DFT results

With r2SCAN, we obtain for Au2ThGd (Pmn2_1, no. 31) an energy above the convex hull of 4 meV atom⁻¹, an E_coh of 4.97 eV per atom, a N(E_F) of 0.85 per eV per atom, an unenhanced Sommerfeld coefficient γ of 8.04 mJ/(mol K²), a crystal density of 12.79 g/cm3 and a formation energy with SOC of -0.814 eV per atom. With r2SCAN+rVV10, we obtain for amorphous Sb40Se52Te8 (remark: a learned potential made the glass) a lattice vibrational entropy at room temperature of 5.52 k_B per atom and a zero-point energy of 21.0 meV atom⁻¹. With r2SCAN, we obtain for In2Au5Cu5 (C2/m, no. 12) an energy above the convex hull of 53 meV atom⁻¹, an E_coh of 3.52 eV per atom, a N(E_F) of 0.28 per eV per atom, an unenhanced Sommerfeld coefficient γ of 7.9 mJ/(mol K²), a crystal density of 13.47 g/cm3 and a formation energy with SOC of -0.081 eV per atom. Calculations on Al3Rh7 (C2/m, no. 12) with r2SCAN yield an energy above the convex hull of 83 meV atom⁻¹, an E_coh of 5.50 eV per atom, a N(E_F) of 0.61 per eV per atom, an unenhanced Sommerfeld coefficient γ of 14.3 mJ/(mol K²) and a crystal density of 9.78 g/cm3. Calculations on Ti4HfSe10 (P-3m1, no. 164) with PBEsol+DMFT yield an electronic specific heat coefficient of 6.96 mJ/(mol K²). Calculations on Ti2ZrC3 (P-3m1, no. 164) with r2SCAN yield an energy above the convex hull of 61 meV atom⁻¹, an E_coh of 7.24 eV per atom, a N(E_F) of 0.13 per eV per atom, an unenhanced Sommerfeld coefficient γ of 1.92 mJ/(mol K²) and a crystal density of 5.55 g/cm3. With r2SCAN, we obtain for In3Pt2Ti2Sc (Amm2, no. 38) an energy above the convex hull of 14 meV atom⁻¹, an E_coh of 4.73 eV per atom, a N(E_F) of 0.47 per eV per atom, an unenhanced Sommerfeld coefficient γ of 8.96 mJ/(mol K²), a crystal density of 9.66 g/cm3 and a formation energy with SOC of -0.728 eV per atom. With PBEsol+DMFT, we obtain for Al5PdFe4 (P4/mmm, no. 123) an electronic specific heat coefficient of 40.90 mJ/(mol K²). Calculations on Al3LaGe3 (R-3, no. 148) with r2SCAN yield an energy above the convex hull of 9 meV atom⁻¹, an E_coh of 4.15 eV per atom, a N(E_F) of 0.04 per eV per atom, an unenhanced Sommerfeld coefficient γ of 0.70 mJ/(mol K²) and a crystal density of 4.41 g/cm3. Calculations on Ba2SiO2S2 (P2_1/m, no. 11) with r2SCAN yield a vibrational entropy S_vib at T = 50 K of 24.5 J/(mol K), a vibrational entropy S_vib at T = 100 K of 70.7 J/(mol K), a vibrational entropy S_vib at T = 200 K of 145.6 J/(mol K), a vibrational entropy S_vib at T = 298 K of 200.2 J/(mol K), a vibrational entropy S_vib at T = 600 K of 309.4 J/(mol K) and a vibrational entropy S_vib at T = 1000 K of 395.5 J/(mol K). With r2SCAN+rVV10, we obtain for Ag3IrCl8 (C222) an energy above the convex hull of 2 meV atom⁻¹, an E_coh of 2.97 eV per atom, a N(E_F) of 0.32 per eV per atom, an unenhanced Sommerfeld coefficient γ of 9.0 mJ/(mol K²), a crystal density of 4.64 g/cm3 and a formation energy with SOC of -0.678 eV per atom. Calculations on Co5FeGe3 (P6_3/mcm, no. 193) with r2SCAN yield an energy above the convex hull of 145 meV atom⁻¹, an E_coh of 4.43 eV per atom, a N(E_F) of 0.48 per eV per atom, an unenhanced Sommerfeld coefficient γ of 10.08 mJ/(mol K²) and a crystal density of 9.01 g/cm3. Calculations on Sn2Au4Y3Si2 (Immm, no. 71) with r2SCAN yield an energy above the convex hull of 39 meV atom⁻¹, an E_coh of 4.57 eV per atom, a N(E_F) of 0.26 per eV per atom, an unenhanced Sommerfeld coefficient γ of 6.8 mJ/(mol K²), a crystal density of 9.63 g/cm3 and a formation energy with SOC of -0.782 eV per atom. With r2SCAN, we obtain for Pd3La4Ge (Pmm2, no. 25) an energy above the convex hull of 26 meV atom⁻¹, an E_coh of 4.85 eV per atom, a N(E_F) of 0.68 per eV per atom, an unenhanced Sommerfeld coefficient γ of 12.80 mJ/(mol K²) and a crystal density of 7.51 g/cm3. With r2SCAN, we obtain for Ag12Au6Al (R-3) an energy above the convex hull of 52 meV atom⁻¹, an E_coh of 3.13 eV per atom, a N(E_F) of 0.31 per eV per atom, an unenhanced Sommerfeld coefficient γ of 14.1 mJ/(mol K²), a crystal density of 12.29 g/cm3 and a formation energy with SOC of -0.052 eV per atom. With r2SCAN, we obtain for RhCaP2O7 (Imma, no. 74) an energy above the convex hull of 5 meV atom⁻¹, an E_coh of 5.47 eV per atom, a N(E_F) of 0.14 per eV per atom, an unenhanced Sommerfeld coefficient γ of 3.7 mJ/(mol K²) and a crystal density of 3.93 g/cm3. Calculations on MoPt3 (Pm-3m) with PBEsol+DMFT yield an electronic specific heat coefficient of 25.232 mJ/(mol K²). With r2SCAN, we obtain for Ni5CaSi2 (Immm, no. 71) an energy above the convex hull of 34 meV atom⁻¹, an E_coh of 4.80 eV per atom, a N(E_F) of 0.51 per eV per atom, an unenhanced Sommerfeld coefficient γ of 9.60 mJ/(mol K²) and a crystal density of 6.11 g/cm3. Calculations on AmCsSe2 (R-3m, no. 166) with r2SCAN+rVV10 yield an energy above the convex hull of 0.0 meV atom⁻¹, an E_coh of 3.97 eV per atom, a N(E_F) of 0.66 per eV per atom, an unenhanced Sommerfeld coefficient γ of 6.20 mJ/(mol K²), a crystal density of 6.59 g/cm3 and a formation energy with SOC of -1.800 eV per atom. With PBEsol+DMFT, we obtain for Fe2MoV (P4/mmm, no. 123) an electronic specific heat coefficient of 6.308 mJ/(mol K²). With r2SCAN+rVV10, we obtain for Ag3C2O6 (P-1, no. 2) a constant-volume heat capacity at 50 K of 60 J/(mol K), a constant-volume heat capacity at 100 K of 112 J/(mol K), a constant-volume heat capacity at 200 K of 160 J/(mol K), a constant-volume heat capacity at 298 K of 187 J/(mol K), a constant-volume heat capacity at 600 K of 234 J/(mol K) and a constant-volume heat capacity at 1000 K of 256 J/(mol K). With r2SCAN, we obtain for Rh4LaBa (F-43m, no. 216) an E_coh of 5.06 eV per atom, a N(E_F) of 0.74 per eV per atom, an unenhanced Sommerfeld coefficient γ of 10.50 mJ/(mol K²) and a crystal density of 9.85 g/cm3. With r2SCAN+rVV10, we obtain for BiSiSe3 (R-3, no. 148) a vibrational entropy S_vib at T = 50 K of 32.5 J/(mol K), a vibrational entropy S_vib at T = 100 K of 79.5 J/(mol K), a vibrational entropy S_vib at T = 200 K of 146.0 J/(mol K), a vibrational entropy S_vib at T = 298 K of 190.5 J/(mol K), a vibrational entropy S_vib at T = 600 K of 274.0 J/(mol K) and a vibrational entropy S_vib at T = 1000 K of 337.0 J/(mol K). With PBEsol+DMFT, we obtain for Cu2Ni (P-3m1, no. 164) an electronic specific heat coefficient of 7.593 mJ/(mol K²).